First-principles data

[r²SCAN+rVV10] monoclinic NiPd3Se8 in C2/m, monoclinic: shear elastic modulus = 27.5 GPa, E-modulus = 72.0 GPa, Poisson's coefficient ν = 0.31, density = 7.19 g/cm^3, bulk modulus of elasticity = 53.7 GPa, A^U = 2.7
[r2SCAN meta-GGA] monoclinic Sn2P3O10 in P2_1/m, monoclinic: electron occupation of the 2p subshell per oxygen atom = 4.9, band center ε_2p − E_F of occupied O states = -5.12 eV
[r²SCAN+rVV10 with HSE06 band edges] cubic SrSe(100)/cubic CaTe(100), lattice match 2: VBO (film − the substrate) = -0.706 eV, CBO (film − the substrate) = 0.209 eV
[r2SCAN meta-GGA] tetragonal NiIr in P4/nmm, tetragonal: maximum sphere-projected spin moment = 0.77 μ_B